Simulation summary

[SevenNet-0 (machine-learned potential)] KAu2PO4 (I-42m, tetragonal): conventional cell volume = 245.4 Å³, number of formula units Z = 2
[r2SCAN+rVV10] Ag2PtBr5 (P-1, triclinic): conventional cell volume = 418.9 Å³, number of formula units Z = 2, volume per atom = 26.18 Å³